Computed values

Calculations on neutral oxygen at an interstitial site in Zr4SnPN2 in #187 (32-atom supercell) with GGA-PBEsol yield an electronic density of states near the Fermi level (within about 0.4 eV) of 0.347 states/eV per atom.